{"compound": "MnPt₆Zr", "space_group": "P4/mmm", "method": "DFT-r2SCAN", "optical dielectric constant (real part, 633 nm)": 10, "ε″(633 nm)": 34}
{"compound": "MoNb₅Ti₂(100) surface", "space_group": "I4/mmm", "system": "film 11.4 angstroms in thickness", "method": "DFT-HSE06", "DOS near EF (about ±0.2 eV) [states/eV per atom]": 1.125}
{"compound": "Ir5Al4Ge", "space_group": "P4/mmm", "method": "DFT-PBEsol", "wavenumber of the lowest-lying optical phonon at the Brillouin zone centre (negative if imaginary) [cm^-1]": 33.68}
{"compound": "D022 niobium trialuminide", "method": "HSE06+D3", "heat of formation [eV atom⁻¹]": -0.54}
{"compound": "AlFeMn₂", "space_group": "P4mm", "method": "DFT-r2SCAN", "free-carrier plasma frequency [eV]": 3.56, "root mean square (RMS) electron velocity on the Fermi surface [×10⁵ m/s]": 3.60, "product of resistivity and mean free path [×10⁻¹⁶ Ω m²]": 16.7, "lowest free-carrier plasma energy [eV]": 3.09, "ωp,max [eV]": 4.35, "ρ0λ along the best axis [×10⁻¹⁶ Ω m²]": 13.4}
{"compound": "HfNbRu₂", "space_group": "Fm-3m", "method": "DFT-r2SCAN", "mass per unit volume [g cm⁻³]": 12.1}
{"compound": "Cd5STe4", "space_group": "Cm", "system": "neutral Cu interstitial, 30-atom cell, from the pure elements", "method": "DFT-PBEsol", "defect formation energy [eV]": 1.51}
{"compound": "CoF₅Fe", "space_group": "Immm", "method": "r2SCAN+U", "effective mass of electrons along the crystallographic a axis [m_e]": 42}
{"compound": "AgAl₂Co₂Cu₃", "space_group": "R3m", "method": "DFT-PBEsol", "atomic volume [A^3/atom]": 12.3}
{"compound": "TaNi4Ga", "space_group": "C2/m", "method": "DFT-r2SCAN", "shear modulus G [GPa]": 76.4, "modulus of elasticity [GPa]": 205, "Poisson's ratio σ": 0.34, "mass per unit volume [g cm⁻³]": 11.1, "bulk modulus −V(∂P/∂V) [GPa]": 214, "universal anisotropy": 1.5}
{"compound": "B₂NiO₆Sn", "space_group": "R-3", "method": "r2SCAN+U", "shear modulus G [GPa]": 92, "modulus of elasticity [GPa]": 236}
{"compound": "PtAgAu2", "space_group": "P4/mmm", "method": "DFT-r2SCAN", "atomic volume [A^3/atom]": 16.8}
{"compound": "full-Heusler Ru₂SiV", "method": "DFT-r2SCAN", "shear modulus G [GPa]": 149, "modulus of elasticity [GPa]": 379, "Poisson's ratio σ": 0.27, "mass per unit volume [g cm⁻³]": 9.11, "bulk modulus −V(∂P/∂V) [GPa]": 274, "universal anisotropy": 0.01}
{"compound": "tellurium dioxide (TeO₂)", "space_group": "Fdd2", "method": "DFT-r2SCAN", "remark": "signs depend on the cell's orientation", "piezo constant e15 [C/m²]": -1.26, "piezo constant e24 [C/m²]": -1.64, "piezo constant e31 [C/m²]": -0.73, "piezo constant e32 [C/m²]": -0.59, "piezo constant e33 [C/m²]": -0.86}
{"compound": "HfTi2NbC4", "space_group": "P2/m", "method": "DFT-r2SCAN", "mean imaginary part of the interband dielectric function from 800 to 2500 nm": 7.8}
{"compound": "Ag₂GeHgTe₄", "space_group": "I-42m", "system": "ε_biax = +1.5% in the (100) plane, all other strains zero", "method": "optPBE-vdW", "E(ε) − E(0) [meV per atom]": 3.451, "average in-plane stress (σxx + σyy)/2 (tensile > 0) [GPa]": 1.097}